We ran r²SCAN+rVV10 on the (40-1) facet of PdV2S6 (space group C2/m) and found that its work function is 5.89 eV.
When the (111) facet of Pd3Ga7 (space group Im-3m) (terminated by Ga over Pd3Ga3) is calculated with r²SCAN, the work function is 4.20 eV.
We ran r²SCAN+rVV10 on the (112) facet of delta-germanium disulfide (space group I41/acd) (terminated by 0.5 S (out of 5 S) over Ge, 4.5 S (out of 5 S) and 3 S) and found that its work function is 6.32 eV.
When the (10-11) surface of Y3Ru4Al12 (space group P63/mmc) (ending in Al over Al and 2 Y) is calculated with r²SCAN, the work function is 3.68 eV.